Compound, Space group, Method, Remark, Result
In2Au2Lu, "I4/mmm, No. 139", DFT (PBEsol), doubtful: the cell is unstable against strain in DFT, single-crystal elastic constant C11 84.70 GPa; single-crystal elastic constant C12 128.1 GPa; single-crystal elastic constant C13 71.07 GPa; single-crystal elastic constant C33 171.5 GPa; single-crystal elastic constant C44 9.44 GPa
Sn2Ga3PdZn3, "P-62m, No. 189", PET-MAD-S 1.6 (machine-learned potential), doubtful: it relaxed to a cell whose proportions differ from the given one's by over 8%, single-crystal elastic constant C11 65.65 GPa; single-crystal elastic constant C12 78.73 GPa; single-crystal elastic constant C13 56.91 GPa; single-crystal elastic constant C33 61.88 GPa; single-crystal elastic constant C44 1.45 GPa
Mn5Si3O12 garnet, -, DFT-LDA, "in the listed cell's axes, as a mean over any domains of the calculated C2/c structure", single-crystal elastic constant C11 235 GPa; single-crystal elastic constant C12 116 GPa; single-crystal elastic constant C13 116 GPa; single-crystal elastic constant C33 235 GPa; single-crystal elastic constant C44 44.9 GPa; single-crystal elastic constant C66 44.9 GPa
Fe2Co3Sn, P-3m1, SevenNet-l3i5 (machine-learned potential), -, single-crystal elastic constant C11 257.1 GPa; single-crystal elastic constant C12 135.6 GPa; single-crystal elastic constant C13 110.5 GPa; single-crystal elastic constant C33 270.7 GPa; single-crystal elastic constant C44 18.73 GPa